Calculated properties

compound; space group; case; functional; remark; electronic specific heat coefficient [mJ/(mol K²)]; measured
PtNi6Zn2; C2/m, no. 12; -; PBEsol+DMFT; -; 83.070; -
2H-niobium disulphide (NbS2); -; -; PBEsol+DMFT; -; 7.776; Sommerfeld coefficient = 18 mJ/(mol K²) (2H, approximate value)
IrNi5; P-62m, no. 189; -; PBEsol+DMFT; -; 53.670; -
CuNi3Au3In3; P3m1, no. 156; -; PBEsol+DMFT; -; 14.75; -
WRu4Al3; P4/mmm, no. 123; -; PBEsol+DMFT; -; 5.728; -
LaRu2CP; Cmcm, no. 63; -; PBEsol+DMFT; -; 4.390; -
Mg2MnN3; P-1; -3% uniaxial strain along [001]; PBEsol+DMFT; -; 16.290; -
Y2Cr2C3; C2/m; -; PBEsol+DMFT; -; 13.293; -
RhSi2; I4/mcm; -; PBEsol+DMFT; -; 2.187; -
Co2Si2Ge; P-3m1, no. 164; -; PBEsol+DMFT; -; 4.945; -
MoVN; P3m1; on the lattice of TiVN; PBEsol+DMFT; -; 7.017; -
WCrB2; I4_1md, no. 109; -; PBEsol+DMFT; -; 5.388; -
TlFeS2; C2/m, no. 12; -; PBEsol+DMFT; not the ground state; 7.396; -
ZrTaSi; -; thin film exposing the (001) face, thickness ≈ 7 Å, indices referred to the ordered cell, Nb substituted for the outermost Zr; PBEsol+DMFT; -; 4.695; -
NbMo2Ru3; P-6m2, no. 187; -; PBEsol+DMFT; -; 16.548; -
CoPtNi3; R3m; -; PBEsol+DMFT; -; 76.65; -